Al1 O6 W1 Y1 (No. 163) (for T = 600 K) was studied in r2SCAN meta-GGA, where its phonon frequency at 50% of cumulative κ_lat (grain size 100 nm) equals 75 cm^-1 and its phonon frequency at 90% of cumulative κ_lat (grain size 100 nm) equals 235 cm^-1. Within r2SCAN meta-GGA, O6 Sc2 W1 (No. 136) (for T = 300 K) is found to have a phonon frequency at 50% of cumulative κ_lat (grain size 100 nm) of 94 cm^-1 and a phonon frequency at 90% of cumulative κ_lat (grain size 100 nm) of 265 cm^-1. Within r2SCAN meta-GGA, Ca3 Hf1 N6 Zr2 (No. 12) (for T = 600 K) is found to have a phonon frequency at 50% of cumulative κ_lat (grain size 100 nm) of 162 cm^-1 and a phonon frequency at 90% of cumulative κ_lat (grain size 100 nm) of 369 cm^-1. K₄Ru₂OCl₁₀ (potassium μ-oxo-bis(pentachlororuthenate(IV))) (No. 139) (for T = 300 K) was studied in r2SCAN+rVV10, where its phonon frequency at 50% of cumulative κ_lat (grain size 100 nm) equals 33 cm^-1 and its phonon frequency at 90% of cumulative κ_lat (grain size 100 nm) equals 170 cm^-1. Within r2SCAN meta-GGA, Be2 P4 Si1 Sn1 (No. 82) (for T = 300 K) is found to have a phonon frequency at 50% of cumulative κ_lat (grain size 100 nm) of 105 cm^-1 and a phonon frequency at 90% of cumulative κ_lat (grain size 100 nm) of 250 cm^-1. Ag2 Fe1 Ga1 O4 (No. 164) (for T = 300 K) was studied in r2SCAN+U, where its phonon frequency at 50% of cumulative κ_lat (grain size 100 nm) equals 116 cm^-1 and its phonon frequency at 90% of cumulative κ_lat (grain size 100 nm) equals 265 cm^-1. Ca3 Ga1 P3 (No. 64) (for T = 300 K) was studied in r2SCAN meta-GGA, where its phonon frequency at 50% of cumulative κ_lat (grain size 100 nm) equals 56 cm^-1 and its phonon frequency at 90% of cumulative κ_lat (grain size 100 nm) equals 174 cm^-1. Within r2SCAN meta-GGA, P2 S8 Zn3 (No. 118) (for T = 300 K) is found to have a phonon frequency at 50% of cumulative κ_lat (grain size 100 nm) of 48 cm^-1 and a phonon frequency at 90% of cumulative κ_lat (grain size 100 nm) of 79 cm^-1.